SiO2 in Ima2, #46
functional: r2SCAN shifted to the HSE06 gap
static refractive index n(0): 1.39
electronic contribution to the dielectric constant: 1.93
index of refraction at 589 nm: 1.40
long-wavelength birefringence: 0.001
Δn at 589 nm: 0.001
Abbe number V_d: 87
experimental value: SiO2 (quartz (amethyst), P3121): size of the birefringence = 0.009 (single crystal); SiO2 (quartz, P3121): refractive index = 1.55 (rounded); SiO2 (α-quartz, P3121): electronic permittivity = 2.4

UVSe3 in Pnma, #62
functional: r2SCAN shifted to the HSE06 gap
static refractive index n(0): 3.49
electronic contribution to the dielectric constant: 12.2
index of refraction at 589 nm: 3.09
long-wavelength birefringence: 0.270
Δn at 589 nm: 0.717
absorption threshold for vertical transitions at α = 1 μm⁻¹: 1.19 eV

Rb2KU2O7 in Cmcm, #63
functional: r2SCAN+U shifted to the HSE06 gap
static refractive index n(0): 1.93
electronic contribution to the dielectric constant: 3.71
index of refraction at 589 nm: 1.98
long-wavelength birefringence: 0.029
Δn at 589 nm: 0.023
Abbe number V_d: 25

Y2As4O9 in P-1, #2
functional: r2SCAN shifted to the HSE06 gap
static refractive index n(0): 1.95
electronic contribution to the dielectric constant: 3.80
index of refraction at 589 nm: 1.99
long-wavelength birefringence: 0.067
Δn at 589 nm: 0.074
Abbe number V_d: 30

CsKF3 in P21/m, #11
functional: r2SCAN shifted to the HSE06 gap
static refractive index n(0): 1.53
electronic contribution to the dielectric constant: 2.36
index of refraction at 589 nm: 1.58
long-wavelength birefringence: 0.296
Δn at 589 nm: 0.388
absorption threshold for vertical transitions at α = 1 μm⁻¹: 3.24 eV

Tl3PbCl5 in P41, #76
functional: r2SCAN shifted to the HSE06 gap with spin–orbit coupling
static refractive index n(0): 2.22
electronic contribution to the dielectric constant: 4.91
index of refraction at 589 nm: 2.33
long-wavelength birefringence: 0.014
Δn at 589 nm: 0.020
Abbe number V_d: 14

Re2O4Cl5 in P-1, #2
functional: r2SCAN+rVV10 shifted to the HSE06 gap
static refractive index n(0): 2.05
electronic contribution to the dielectric constant: 4.20
index of refraction at 589 nm: 2.18
long-wavelength birefringence: 0.127
Δn at 589 nm: 0.236
absorption threshold for vertical transitions at α = 1 μm⁻¹: 2.29 eV

TiNb3(PO4)6 in P1, #1
functional: r2SCAN+U shifted to the HSE06 gap
static refractive index n(0): 1.89
electronic contribution to the dielectric constant: 3.58
index of refraction at 589 nm: 1.75
long-wavelength birefringence: 0.083
Δn at 589 nm: 0.143
absorption threshold for vertical transitions at α = 1 μm⁻¹: 1.19 eV

ZnCrTeO6 in P-31c
functional: r2SCAN shifted to the HSE06 gap
static refractive index n(0): 2.24
electronic contribution to the dielectric constant: 5.04
index of refraction at 589 nm: 2.51
long-wavelength birefringence: 0.310
Δn at 589 nm: 0.474
absorption threshold for vertical transitions at α = 1 μm⁻¹: 2.28 eV

Na2CuPdF8 in Cmmm, #65
functional: r2SCAN shifted to the HSE06 gap
static refractive index n(0): 1.60
electronic contribution to the dielectric constant: 2.56
index of refraction at 589 nm: 1.64
long-wavelength birefringence: 0.175
Δn at 589 nm: 0.217
Abbe number V_d: 21

C11H11FO2 in P21, #4
functional: r2SCAN+rVV10 shifted to the HSE06 gap
static refractive index n(0): 1.71
electronic contribution to the dielectric constant: 2.94
index of refraction at 589 nm: 1.75
long-wavelength birefringence: 0.164
Δn at 589 nm: 0.181
Abbe number V_d: 30